r2SCAN+U run on rhombohedral BiNi2ScO6 (R3) finished: abs(m_spin) on Ni (SOC) = 1.67 Bohr magnetons
r2SCAN run on orthorhombic TaFeIrPt (Pmmm) finished: abs(m_spin) on Ta (SOC) = 0.39 Bohr magnetons, abs(m_spin) on Fe (SOC) = 2.61 Bohr magnetons, total spin magnetization with SOC = 1.99 μB per formula unit
r2SCAN run on cubic LiRa2RuO6 (Fm-3m) finished: abs(m_spin) on Ru (SOC) = 0.56 Bohr magnetons, total spin magnetization with SOC = 1.00 μB per formula unit
r2SCAN run on orthorhombic RhPt2 (Immm) finished: abs(m_spin) on Rh (SOC) = 0.96 Bohr magnetons, abs(m_spin) on Pt (SOC) = 0.37 Bohr magnetons, total spin magnetization with SOC = 1.64 μB per formula unit
r2SCAN run on monoclinic Ba2RhNpS6 (C2/m) finished: abs(m_spin) on Np (SOC) = 2.14 Bohr magnetons, total spin magnetization with SOC = 1.90 μB per formula unit
r2SCAN run on tetragonal Mn2FePt (I-4m2) finished: abs(m_spin) on Fe (SOC) = 2.91 Bohr magnetons, abs(m_spin) on Pt (SOC) = 0.15 Bohr magnetons, total spin magnetization with SOC = 2.82 μB per formula unit
r2SCAN+rVV10 run on KFePuS3 (P21/m) finished: abs(m_spin) on Fe (SOC) = 3.21 Bohr magnetons, abs(m_spin) on Pu (SOC) = 4.39 Bohr magnetons, abs(m_spin) on S (SOC) = 0.12 Bohr magnetons
r2SCAN run on orthorhombic FeCoRhIr (Pmmm) finished: abs(m_spin) on Fe (SOC) = 3.27 Bohr magnetons, abs(m_spin) on Co (SOC) = 2.14 Bohr magnetons